Calculated properties

Formula & Space group & System & Functional & Remark & Result \\
\hline
orthorhombic Ni$_{3}$Co$_{4}$Pt & Pmm2 & -1% (010) biaxial strain & HISS & doubtful: the cells may be in different spin or electronic states, so their differences needn't come from the stated change & average DOS within approximately ±0.2 eV of the Fermi level 0.287 states/eV per atom; degree of spin polarisation around E$_{F}$ -28.83 %; highest spin moment of any atom 2.303 Bohr magnetons \\
tetragonal GaCuPd$_{2}$ & P4/mmm & +1.6% (001) biaxial strain & HSE06 & - & average DOS within approximately ±0.2 eV of the Fermi level 0.164 states/eV per atom; average band velocity magnitude at E$_{F}$ 7.612 10⁵ m/s; strain energy 4.038 meV per atom; average in-plane stress (tensile positive) 2.668 GPa \\
CuAuNiSn2 & P3m1 & - & HSE06 & - & average DOS within approximately ±0.2 eV of the Fermi level 0.235 states/eV per atom \\
rhombohedral V$_{3}$W$_{4}$ & R$\bar{3}$m & - & PBEsol & - & average DOS within approximately ±0.2 eV of the Fermi level 0.720 states/eV per atom; Hill shear modulus 95.06 GPa; Hill-averaged Young's modulus 255.2 GPa; elastic constant C$_{11}$ 389.5 GPa; elastic constant C$_{12}$ 199.9 GPa; elastic constant C$_{13}$ 217.4 GPa \\
hexagonal GaIn$_{2}$Mg$_{3}$Sr$_{3}$ & P$\bar{6}$2m & lattice fixed to that of Ca$_{3}$Mg$_{3}$In$_{2}$Ga & SOGGA & doubtful & average DOS within approximately ±0.2 eV of the Fermi level 0.598 states/eV per atom \\
bcc copper & - & - & PBEsol & - & average DOS within approximately ±0.2 eV of the Fermi level 0.307 states/eV per atom; average band velocity magnitude at E$_{F}$ 10.86 10⁵ m/s \\
Bi2AsN & P4/mmm & - & WC & - & average DOS within approximately ±0.2 eV of the Fermi level 0.229 states/eV per atom \\
tetragonal InCu$_{2}$Pd & P4/mmm & - & r2SCAN & - & average DOS within approximately ±0.2 eV of the Fermi level 0.370 states/eV per atom; average band velocity magnitude at E$_{F}$ 7.718 10⁵ m/s; isotropically averaged Drude plasma energy 7.145 eV; intraband plasma energy for polarisation parallel to the basal plane 7.486 eV; unscreened plasma frequency along c 6.408 eV; ⟨ρλ⟩ (orientational average) 8.812 10⁻¹⁶ Ω m² \\